Compound; Symmetry; Theory; Result
PdPtAgIn; F4̄3m, cubic; r2SCAN; D(EF) 0.37 per eV per atom
MoFe4Ir7; R3m; r2SCAN; "maximum magnetic moment on an individual atom 3.12 Bohr magnetons; net magnetization 0.00 T; absolute DOS spin polarization at EF 0.00 %; energy by which FM order is favored over the best competing order -32 meV per magnetic atom"
MgPdGa4; Cmcm; r2SCAN; "shortest Pd–Ga bond length 2.52 angstrom; dNN(Ga–Ga) 2.57 angstrom; shortest Mg–Ga bond length 2.71 angstrom"
Sr₄Fe₄O₁₁; Cmmm, orthorhombic; r2SCAN+U; "stiffness coefficient c44 62.0 GPa; stiffness coefficient c55 83.2 GPa; stiffness coefficient c66 84.0 GPa"
TiAs₂O₅; P2₁/c, monoclinic; HSE06; magnetization M 0.00 μ_B/atom
Cd₂Sn₂GeTe₃Se₂; R3m, rhombohedral; r2SCANh; "computed direct band gap 1.33 eV; computed Eg^SOC 1.12 eV; mass per unit volume 5.86 g/cm3; E_compound − E_competing phases 46 meV/atom"
V₅Ge; Cmmm, orthorhombic; r2SCAN; "stiffness coefficient c11 259 GPa; stiffness coefficient c12 117 GPa; stiffness coefficient c13 131 GPa; stiffness coefficient c22 253 GPa; stiffness coefficient c23 121 GPa; stiffness coefficient c33 258 GPa"
La₆As₅F; C2/m, monoclinic; r2SCAN+rVV10; worst-axis ρ0λ 32.7 ×10⁻¹⁶ Ω m²